Calculated properties

r2SCAN meta-GGA run on tetragonal Mo₂IrSi₃ [P4/mmm] finished: minimum optical phonon frequency ω_min at the Γ point (imaginary modes negative) = 45.80 cm-1
r2SCAN meta-GGA run on post-perovskite CaRuO₃ finished: gravimetric heat capacity at constant volume (298 K) = 0.509 J/(g K)
r2SCAN+U run on tetragonal LaCrO₄ [I4₁/amd] finished: per-axis rms displacement of La atoms from equilibrium at 298 K = 0.082 Å, per-axis rms displacement of Cr atoms from equilibrium at 298 K = 0.080 Å, per-axis rms displacement of O atoms from equilibrium at 298 K = 0.114 Å
r2SCAN meta-GGA run on tetragonal Lu₂Au₂In [P4/mbm] finished: enthalpy of formation = -0.87 eV atom⁻¹
r2SCAN with HSE06 band edges run on monoclinic SrCa₅O₆ [C2/m], Ca_Sr defect, in the growth limit that most favours this defect (remark: Its formation energy is below zero at every Fermi level, so either the crystal takes up this defect in bulk, or a competing phase that would limit it isn't listed) finished: defect formation energy ΔH_D,q (q = 0, E_F = E_V) = -0.17 eV
r2SCAN meta-GGA run on BaLaAlO4 [P212121] finished: compression modulus = 113 GPa
r2SCAN+rVV10 run on triclinic C₇H₁₂NO₅P [P1̄] finished: carbon 2p occupation number per atom = 2.8, band center ε_2p − E_VBM of occupied C states = -4.79 eV, hydrogen 1s occupation number per atom = 0.6, band center ε_1s − E_VBM of occupied H states = -6.33 eV, phosphorus 3p occupation number per atom = 1.1, band center ε_3p − E_VBM of occupied P states = -6.24 eV
r2SCAN meta-GGA run on cubic Hf₄Ru₇Si₆ [Im3̄m] finished: intensity reflection coefficient at 450 nm = 54 %, intensity reflection coefficient at 550 nm = 58 %, intensity reflection coefficient at 633 nm = 49 %, intensity reflection coefficient at 650 nm = 49 %
HSE06 hybrid DFT run on δ′-SrSiO₃ finished: calculated direct gap E_g^dir = 6.53 eV
r2SCAN meta-GGA run on rhombohedral AgBr₃ [R3̄m] finished: minimum optical phonon frequency ω_min at the Γ point (imaginary modes negative) = 48.63 cm-1
r2SCAN meta-GGA run on Sr2PdZn4Ga3 [P-4m2] finished: free-carrier plasma energy without interband screening = 4.91 eV, minimum unscreened ħω_p over polarizations = 3.53 eV, energy of the lowest plasmon mode = 11.97 eV, plasmonic figure of merit −ε′/ε″ at 633 nm = 0.36, absorptance averaged over the solar spectrum in the opaque limit = 34 %, luminous transmittance of a 10 nm thick film = 25 %
HSE06 hybrid DFT run on zinc-blende CdTe [F-43m], at 2 GPa finished: calculated band gap = 1.68 eV [lab value: CdTe (cubic, F-43m) at ambient pressure: band gap = 1.45 eV]
r2SCAN meta-GGA run on rhombohedral CuNi₃Se₆ [R3] finished: net spin moment = 0.00 μB/atom
r2SCAN+rVV10 run on Ba5Bi3 [P63/mcm] finished: K/μ = 1.66, compressional wave velocity = 2.79 km/s, transverse acoustic velocity = 1.61 km/s, average sound velocity = 1.79 km/s, θ_Debye = 151 K, minimum phonon thermal conductivity = 0.27 W/(m·K)
r2SCAN meta-GGA run on tetragonal Sc₂ZnIn [P4/mmm] finished: imaginary dielectric function ε_2 (interband only) at 3 eV = 12, imaginary dielectric function ε_2 (interband only) at 5 eV = 8.9
r2SCAN+U run on trigonal RbMnCrF₆ [P312] finished: conduction-band effective mass parallel to the ab plane = 15 mₑ, conduction-band effective mass along c = 17 mₑ
r2SCAN+rVV10 run on amorphous Si50K30Na20 oxide (remark: a learned potential made the glass; this method failed its lab check; its conductivities tend to be low) finished: Allen–Feldman thermal conductivity κ_AF at 300 K = 0.618 W/(m·K), thermal diffusivity at 300 K = 0.335 mm²/s
r2SCAN meta-GGA run on 8H-ZnS (remark: signs depend on the cell's orientation) finished: d33 coefficient for second-harmonic generation = 11.5 pm/V, d31 coefficient for second-harmonic generation = -5.38 pm/V
r2SCAN+rVV10 run on La2AgInSe5 [Cmc21] finished: NN Ag–Se separation = 2.59 Å, NN In–Se separation = 2.60 Å, NN La–Se separation = 3.06 Å
DFT (PBEsol) run on rhombohedral InGa₃Sb₂As₂ [R3m] (remark: without LO-TO splitting) finished: top zone-centre optical mode = 251 cm-1
r2SCAN meta-GGA run on monoclinic La₂Pd₂In₃ [C2/m] (remark: metallic, and in good metals electrons carry most of the heat) finished: K/μ = 3.14, compressional wave velocity = 3.63 km/s, transverse acoustic velocity = 1.71 km/s, average sound velocity = 1.93 km/s, θ_Debye = 199 K, minimum phonon thermal conductivity = 0.47 W/(m·K)
r2SCAN meta-GGA run on tetragonal Ag₂TeI₄ [I4/m] finished: enthalpy of formation = -0.34 eV atom⁻¹
r2SCAN meta-GGA run on orthorhombic YAuGa₂ [Cmcm] finished: average interband dielectric loss factor ε″ over the 800–2500 nm band = 28
r2SCAN meta-GGA run on orthorhombic Ca₂Cu₄Ga₅ [Immm] finished: volume per atom = 17.4 Å3/atom